Calculated properties

| formula | space group | theory | remark | result |
|---|---|---|---|---|
| intermetallic Rh2IrZn9 | P-1 | DFT (r2SCAN) | - | volume of the conventional unit cell 164.6 Å³; number of atoms in the cell 12; volume per atom 13.72 Å³ |
| LiMgCl2Br | P21/m | DFT-PBEsol | - | volume of the conventional unit cell 220.1 Å³; number of atoms in the cell 10 |
| SrGa2TiN4 | P3121 | DFT (r2SCAN) | - | volume of the conventional unit cell 316.1 Å³; number of atoms in the cell 24 |
| Ca2CdZnO2S2 | P3m1 | LDA+U | - | volume of the conventional unit cell 137.0 Å³; number of formula units Z 1; volume per atom 17.12 Å³ |
| Sb4S5 | P21 | rVV10 | - | volume of the conventional unit cell (Z = 2) 524.7 Å³ |
| nickel tungsten oxide (NiW2O6) | Pnnm | r2SCAN+U | - | volume of the conventional unit cell (18 atoms) 199.6 Å³ |
| ThH2I2 | P-3m1 | r2SCAN+D4 | - | volume of the conventional unit cell (Z = 1) 114.5 Å³ |
| Ba2PbO3 | P-1 | DFT (r2SCAN) | - | volume of the conventional unit cell 269.0 Å³; number of formula units Z 2 |
| carbon tetrafluoride | Fdd2 | PBEsol+D3 | - | volume of the conventional unit cell 496.0 Å³; number of formula units Z 8; volume per atom 12.40 Å³ |
| hexagonal close-packed lutetium | - | DFT-PBE | - | volume of the conventional unit cell 58.31 Å³; number of atoms in the cell 2 |
| intermetallic Cd2CoSn | P63/mmc | MACE-MPA-0 (machine-learned potential) | - | volume of the conventional unit cell (Z = 2) 152.0 Å³; volume per atom 19.00 Å³ |
| strontium iridium bismuth oxide (Sr2IrBiO6) | P-1 | hybrid DFT (HSE06) | not the ground state; doubtful | volume of the conventional unit cell 143.1 Å³; number of formula units Z 1 |